Computed values

| compound | space group | method | remark | result |
|---|---|---|---|---|
| Zn4STeSe2 | Pm | Stillinger-Weber (force field) | - | volume of the conventional unit cell (16 atoms) 377.4 Å³ |
| Na2PbSiSe4 | I-42m | hybrid DFT (HSE06) | - | volume of the conventional unit cell 497.2 Å³; number of formula units Z 2; volume per atom 31.08 Å³ |
| La4AgPdNi6As8 | #121 | DFT-PBEsol | - | volume of the conventional unit cell 693.5 Å³; number of atoms in the cell 40 |
| Ni4FePt3 | I4/mmm | EAM (force field) | - | volume of the conventional unit cell (16 atoms) 191.7 Å³ |
| InGaSbAs | #129 | HISS | - | volume of the conventional unit cell 188.5 Å³; number of formula units Z 2 |
| BaSr2Ti3O9 | #164 | DFT-PBEsol | - | volume of the conventional unit cell 180.5 Å³; number of formula units Z 1; volume per atom 12.03 Å³ |
| Ta3VO10 | Pm | DFT (r2SCAN) | - | volume of the conventional unit cell (Z = 1) 187.8 Å³ |
| Fe2AlGa3O8 | R-3m | DFT-PBEsol | not the ground state | volume of the conventional unit cell (hexagonal axes) 430.9 Å³; number of atoms in the cell 42 |
| NiSiC | F-43m | DFT-PBEsol | - | volume of the conventional unit cell 125.3 Å³; number of formula units Z 4 |
| Li3V2CrO6 | #12 | PBE+U | - | volume of the conventional unit cell 224.2 Å³; number of atoms in the cell 24 |
| MgCd3Zn2O6 | #8 | MACE-MPA-0 (machine-learned potential) | - | volume of the conventional unit cell (Z = 2) 347.3 Å³ |
| La2Pd3Au4 | #63 | DFT (r2SCAN) | - | volume of the conventional unit cell 716.8 Å³; number of formula units Z 4 |
| In4Sn4SbAs3 | #215 | DFT-PBEsol | - | volume of the conventional unit cell (12 atoms) 344.1 Å³; volume per atom 28.67 Å³ |
| In2Ga2PAs3 | #6 | MACE-MPA-0+D3(BJ) (machine-learned potential) | - | volume of the conventional unit cell (8 atoms) 199.5 Å³; volume per atom 24.93 Å³ |
| cubic vanadium(II) oxide | - | r²SCAN+D3 | - | volume of the conventional unit cell (Z = 4) 76.56 Å³ |
| Mg16Co15PtGe16 | I-42m | DFT (r2SCAN) | - | volume of the conventional unit cell (96 atoms) 1476 Å³ |